compound; space group; system; method; remark; result
Sc3RuC4 on InGaP2(001); -; -; DFT-r2SCAN; -; specific interfacial energy -0.34 J/m^2
orthorhombic Sc2Si; Pnma, No. 62; -; DFT-r2SCAN; -; site-resolved magnetic moment (Si) -0.04 μB
silicon carbide; -; interstitial cobalt diffusion, 4H, neutral charge state, unpaired electrons: 1; RPA+ on r2SCAN's orbitals; this method missed its lab check; hopping barrier within the (0 0 1) plane 1.99 eV
Ba4Ge3S9Cl2; P63; -; vdW-DF-cx; -; E_f -1.48 eV/atom